crystal  symmetry  functional  electrical resistivity along the a axis at 300 K [uOhm cm]  resistivity ρ_b at T = 300 K [uOhm cm]  electrical resistivity along the c axis at 300 K [uOhm cm]
orthorhombic SrCuSn₂ intermetallic  #63  DFT (r2SCAN)  19  88  16